{"formula": "trigonal Ba6PtTi5O18", "sg": "P3m1", "xc": "HSEsol", "volume of the conventional unit cell [Å³]": 385.8, "number of atoms in the cell": 30}
{"formula": "cubic MgO2", "xc": "r²SCAN+rVV10", "conventional cell volume (Z = 4) [Å³]": 112.1, "volume per atom [Å³]": 9.340}
{"formula": "orthorhombic InGa4P3As2", "sg": "Imm2", "xc": "r²SCAN+D4", "volume of the unit cell [Å³]": 440.3, "number of atoms in the cell": 20}
{"formula": "rhombohedral CoPt4", "sg": "R-3m", "xc": "MEAM (force field)", "unit cell volume (hexagonal axes, Z = 3) [Å³]": 217.5}